Calculated properties

Compound & Symmetry & Method & Remark & Result \\
\hline
HB₄O₅F₃ & P2₁ & DFT-r2SCAN & - & total spin moment 0.00 μB per formula unit \\
TiNbMn2Ge2 & P-62m & DFT-r2SCAN & - & magnetic moment 5.62 μB/formula unit \\
Ti5SnS4 & R-3m & DFT-PBE & - & total magnetic moment 0.00 μB per formula unit \\
Rh₂Cu₃ & R-3m & DFT-r2SCAN & other calculations of this phase find no net moment & magnetic moment 2.02 μB/formula unit \\
TiTaCr & C2 & DFT-r2SCAN & - & net magnetic moment 0.1 μB/formula unit \\
Sc2RuBiO6 & R3 & DFT-PBEsol & doubtful: the smearing may have much effect on the result; another spin order may be lower & magnetic moment per formula unit 1.02 μB \\
CrTiSi₃C₅ & P3m1 & DFT-PBEsol & another spin order may be lower & total spin moment per formula unit 2.00 μB \\
V₅Mo₄Zn & P4/mmm & DFT-r2SCAN & - & net moment per formula unit 0.00 μB \\